First-principles data

[HSE06] calcium metavanadate in C2/m, No. 12, Li-for-Ca substitution (Li_Ca) (remark: further charges may be stable): transition level above valence band (0/-1) = 0.75 eV, transition level below conduction band (0/-1) = 3.75 eV
[HSE06] Li2HfF6 in P-31m, S on F's site (remark: further charges may be stable): transition level above valence band (+3/+2) = 3.14 eV, transition level below conduction band (+3/+2) = 6.76 eV, transition level above valence band (+2/+1) = 3.16 eV, transition level below conduction band (+2/+1) = 6.74 eV, transition level above valence band (+1/0) = 4.35 eV, transition level below conduction band (+1/0) = 5.55 eV
[DD-RSH-CAM] lithium niobite (LiNbO2), Cl-for-O substitution (Cl_O) (remark: further charges may be stable): transition level above valence band (+1/0) = 1.75 eV, transition level below conduction band (+1/0) = 0.83 eV, transition level above valence band (0/-1) = 2.20 eV
[HSE06] Ag2CdSiTe4 in I-42m, Co on Cd's site: transition level above valence band (0/-1) = 1.03 eV, transition level below conduction band (0/-1) = 0.08 eV
[r²SCAN with HSE06 band edges] HfMgN2 in I4_1/amd, No. 141, Li-for-Mg substitution (Li_Mg): transition level above valence band (0/-1) = 0.01 eV, transition level below conduction band (0/-1) = 1.78 eV
[HSE06] Au2O10Se3 in Cmc2_1, No. 36, H at an interstitial site (H_i) (remark: further charges may be stable): transition level above valence band (+1/0) = 2.23 eV, transition level below conduction band (+1/0) = 0.44 eV
[HSE06] GaMg2N4P in Pmn2_1, No. 31, vacancy on the N sublattice (V_N), 4b site (0.22, 0.81, 0.09) (remark: further charges may be stable): transition level above valence band (0/-1) = 2.87 eV, transition level below conduction band (0/-1) = 1.18 eV
[HSE06] amorphous O-Al-Hf (25 at.% Al and 12.5 at.% Hf, balance O), C-for-Al substitution (C_Al), site-averaged (remark: this method failed its lab check; a learned potential made the glass): transition level above valence band (+1/0) = 4.61 eV, transition level below conduction band (+1/0) = 1.12 eV, transition level above valence band (0/-1) = 3.13 eV, transition level below conduction band (0/-1) = 2.60 eV, transition level above valence band (+1/-1) = 3.87 eV, transition level below conduction band (+1/-1) = 1.86 eV
[r²SCAN with HSE06 band edges] Zn2SeS in R3m, Se vacancy: transition level above valence band (+2/0) = 1.21 eV, transition level below conduction band (+2/0) = 1.41 eV, transition level above valence band (0/-2) = 2.41 eV, transition level below conduction band (0/-2) = 0.20 eV
[HSE06] Ba4S3Se in Cmmm, No. 65, N-for-S substitution (N_S), Wyckoff 2d, x = 0, y = 0, z = 0.5: transition level above valence band (0/-1) = 2.00 eV, transition level below conduction band (0/-1) = 0.99 eV
[HSE06] CuInSe3Zr in Cmcm, No. 63, vacancy on the In sublattice (V_In): transition level above valence band (0/-1) = 0.00 eV, transition level below conduction band (0/-1) = 0.79 eV
[HSE06] hafnium disulfide in R-3m, No. 166, Al-for-Hf substitution (Al_Hf): transition level above valence band (+1/-1) = 0.30 eV, transition level below conduction band (+1/-1) = 1.48 eV
[r²SCAN+rVV10 with HSE06 band edges] chalcopyrite AlAs2In, As self-interstitial (As_i) (remark: further charges may be stable): transition level above valence band (+3/+1) = 0.05 eV, transition level below conduction band (+3/+1) = 1.59 eV, transition level above valence band (0/-1) = 1.06 eV, transition level below conduction band (0/-1) = 0.58 eV
[r²SCAN with HSE06 band edges] disilicon dinitride oxide in Cmc2_1, No. 36, Cl-for-N substitution (Cl_N): transition level above valence band (+2/0) = 2.70 eV, transition level below conduction band (+2/0) = 3.91 eV, transition level above valence band (0/-1) = 4.09 eV, transition level below conduction band (0/-1) = 2.52 eV, transition level above valence band (-1/-2) = 4.58 eV, transition level below conduction band (-1/-2) = 2.03 eV
[r²SCAN+rVV10 with HSE06 band edges] Cd2MgSe4Zn in I-4, No. 82, vacancy on the Zn sublattice (V_Zn) (remark: further charges may be stable): transition level above valence band (+2/0) = 0.40 eV, transition level below conduction band (+2/0) = 1.83 eV, transition level above valence band (-1/-2) = 1.17 eV, transition level below conduction band (-1/-2) = 1.06 eV
[r²SCAN+rVV10 with HSE06 band edges] As4Cd2SiSn in I-4, No. 82, Sn antisite on the Cd site (Sn_Cd), Wyckoff position 2a (0, 0, 0): transition level above valence band (+2/+1) = 0.90 eV, transition level below conduction band (+2/+1) = 0.02 eV, transition level above valence band (+1/0) = 0.91 eV, transition level below conduction band (+1/0) = 0.00 eV
[r²SCAN with HSE06 band edges] iron trigallide in P4_2/mnm, No. 136, vacancy on the Fe sublattice (V_Fe) (remark: further charges may be stable): transition level above valence band (-1/-2) = 0.81 eV, transition level below conduction band (-1/-2) = 0.16 eV
[PBE0] rutile tin dioxide, C-for-O substitution (C_O): transition level above valence band (+2/-1) = 2.91 eV
[r²SCAN] amorphous Ga2O3, Te on Ga's site, mean over sites (remark: the same calculation in HSE06 failed its lab check; a learned potential made the glass): transition level above valence band (+3/+2) = 1.17 eV, transition level above valence band (+2/+1) = 0.40 eV, transition level above valence band (+1/0) = 3.19 eV, transition level above valence band (+3/+1) = 0.78 eV
[HSE06] Se4SnZn2 in I-4, No. 82, Zn antisite on the Sn site (Zn_Sn) (remark: further charges may be stable): transition level above valence band (-1/-2) = 0.75 eV, transition level below conduction band (-1/-2) = 1.02 eV
[HSE06] Er3NdS6 in P2_1/m, No. 11, N-for-S substitution (N_S), on the 2e position, fractional coordinates 0.39, 0.25, 0.56 (remark: further charges may be stable; 4f levels left out): transition level above valence band (0/-1) = 0.06 eV, transition level below conduction band (0/-1) = 1.74 eV
[r²SCAN with HSE06 band edges] YInO3 in P63cm, O vacancy, site 6c at 0.31 0 0.1 (remark: further charges may be stable): transition level above valence band (+2/+1) = 2.78 eV, transition level below conduction band (+2/+1) = 0.78 eV, transition level above valence band (+1/0) = 2.86 eV, transition level below conduction band (+1/0) = 0.71 eV
[r²SCAN with HSE06 band edges] monocalcium aluminate in P2_1/m, No. 11, O self-interstitial (O_i) (remark: further charges may be stable): transition level above valence band (+1/0) = 1.12 eV, transition level below conduction band (+1/0) = 5.76 eV, transition level above valence band (0/-1) = 2.69 eV, transition level below conduction band (0/-1) = 4.19 eV, transition level above valence band (-1/-2) = 3.82 eV, transition level below conduction band (-1/-2) = 3.06 eV
[HSE06] GaInN2 in Pmc2_1, No. 26, Mg-for-Ga substitution (Mg_Ga): transition level above valence band (0/-1) = 0.05 eV, transition level below conduction band (0/-1) = 1.54 eV
[r²SCAN with HSE06 band edges] petedunnite (CaZnSi2O6) in C2/c, Si on Zn's site (remark: further charges may be stable): transition level above valence band (+2/0) = 5.04 eV, transition level below conduction band (+2/0) = 1.14 eV
[r²SCAN] monoclinic zirconia in P2_1/c, No. 14, La-for-Zr substitution complexed with a La-for-Zr substitution (La_Zr–La_Zr) (remark: the host may rearrange around La_Zr–La_Zr(+2); the host may rearrange around La_Zr–La_Zr(0)): transition level above valence band (+2/0) = -0.35 eV
[HSE06] ferroelectric orthorhombic hafnium oxide, vacancy on the O sublattice complexed with a Mg-for-Hf substitution (V_O–Mg_Hf) (remark: the host may rearrange around Mg_Hf–v_O(+2)): transition level above valence band (+2/0) = 1.14 eV, transition level below conduction band (+2/0) = 4.95 eV
[r²SCAN+rVV10 with HSE06 band edges] InAlSb2 in I-42d, Fe on In's site: transition level above valence band (0/-1) = 0.51 eV, transition level below conduction band (0/-1) = 0.82 eV, transition level above valence band (-1/-2) = 1.33 eV, transition level below conduction band (-1/-2) = 0.00 eV
[DD-RSH-CAM] spinel zinc rhodium oxide, Cl-for-O substitution (Cl_O): transition level above valence band (+1/0) = 2.71 eV, transition level below conduction band (+1/0) = 0.97 eV, transition level above valence band (0/-1) = 3.48 eV, transition level below conduction band (0/-1) = 0.21 eV
[r²SCAN with HSE06 band edges] defect chalcopyrite zinc gallium selenide in I-4, No. 82, F-for-Se substitution (F_Se) (remark: further charges may be stable): transition level above valence band (+1/-1) = 1.71 eV, transition level below conduction band (+1/-1) = 0.81 eV
[HSE06] CaMgB14 in Imma, interstitial H: transition level above valence band (+1/0) = 1.74 eV, transition level below conduction band (+1/0) = 0.03 eV
[r²SCAN with HSE06 band edges] GeSiS4 in I-4, interstitial H (remark: further charges may be stable): transition level above valence band (+1/-1) = 2.40 eV, transition level below conduction band (+1/-1) = 1.17 eV